Calculations on CuS<sub>6</sub>Br<sub>2</sub> in P-1 with r2SCAN+rVV10 yield a magnetic moment per formula unit of 0.00 μB.
Calculations on CoAgAl in P3m1 with DFT-PBE (remark: another spin order may be lower) yield a magnetic moment per formula unit of 1.10 μB.
With DFT-r2SCAN, we obtain for ZrReGe in P-62m a magnetic moment per formula unit of 0.00 μB.
With DFT-r2SCAN, we obtain for Ca<sub>2</sub>Ni<sub>2</sub>SiO<sub>7</sub> in P-42<sub>1</sub>m a magnetic moment per formula unit of 0.00 μB.